First-principles data

r2SCAN meta-GGA gives Mg₅InSn₂ (space group Immm) a permittivity at 633 nm (ε1) of -19 and a permittivity at 633 nm (ε2) of 27.

r2SCAN meta-GGA gives Ca8Rh2Ir (space group Cm) a field gradient Vzz (Rh) of -6.12 ×10²¹ V/m² and a field gradient's asymmetry (Rh) of 0.17.

r2SCAN meta-GGA gives SrPd₂F₁₁ (space group I4/mcm) a states at the Fermi level of 0.71 per eV per atom.

r2SCAN meta-GGA predicts that LaCuGe (space group P6̄m2) has a states at the Fermi level of 0.45 per eV per atom.

r2SCAN+rVV10 with HSE06 band edges predicts that cubic LaTe(100)/tetragonal AlGaAs₂(001) [zincblende (100)] (remark: this method failed a lab check: a barrier's change between two metals on one substrate) has an electron barrier of 0.85 eV and a hole barrier of 0.90 eV.

r2SCAN meta-GGA predicts that Tm3Fe2Ge3 (space group Cmcm) has a density of 9.22 g/cm³.

r2SCAN meta-GGA predicts that Na₃In₃RuO₈ (space group R3̄m) has a field gradient Vzz (Na) of -0.69 ×10²¹ V/m², a field gradient's asymmetry (Na) of 0.13, a quadrupole coupling size (Na) of 1.74 MHz, a highest NQR line (Na) of 0.872 MHz, a field gradient Vzz (In) of 9.46 ×10²¹ V/m² and a field gradient's asymmetry (In) of 0.19.

r2SCAN meta-GGA predicts that Pd₂PtAl₂ (space group Cmc2₁) (remark: elastically unstable) has a density of 10.4 g/cm³.

r2SCAN meta-GGA gives the (0 0 1) facet of strontium mononitride (space group C2/m) (6.6 Å film) a density of states within about 0.2 eV of the Fermi level of 0.730 states/eV per atom.

r2SCAN with spin–orbit coupling gives W₃Se₂S₄ (space group P3m1) (remark: The undoped crystal's own electrons and holes change the coefficient by 10 μV/K or more up to 10¹⁹ per cm³ at 900 K, and the second set's often at heavier doping and lower temperature too. Those values hang on the gap, and on giving electrons and holes the same relaxation time. r2SCAN usually makes a gap too narrow. HSE06 gives these bands a gap of 1.06 eV) a undoped Seebeck coefficient (600 K) of -210 μV/K and a undoped Seebeck coefficient (900 K) of -174 μV/K.

HSE06 hybrid DFT predicts that C₆H₄Cu₂N₂S₂ (space group Ama2) has a computed least direct gap of 2.49 eV and a computed band gap with spin-orbit coupling of 2.49 eV.

r2SCAN with HSE06 band edges gives Cl on O's site in Ag2PO3F (space group C2/c) (site 8f at 0.15 0.15 0.11, in the growth that favours it most) a formation energy with Fermi level in mid gap of 2.14 eV.

r2SCAN meta-GGA predicts that Ta₅Pd₂ (space group I4/mmm) has a mean Bader charge (Ta) of 0.33 e and a mean Bader charge (Pd) of -0.82 e.

r2SCAN meta-GGA gives the (101) surface of BaCu2S2 (space group I4/mmm) (ending in S over Cu) an outer atoms move out from slab middle (S) of -0.06 Å.

HSE06 hybrid DFT predicts that K₄ZnSb₂ (space group R3̄m) (+2% biaxial strain in the (10-10) plane) has a lowest optical phonon at the zone centre (negative if imaginary) of 27.00 cm⁻¹.

r2SCAN meta-GGA predicts that the (0 0 1) facet of FeAsP (space group Pmn2₁) (no spin) has a surface energy of 1.6 J/m2.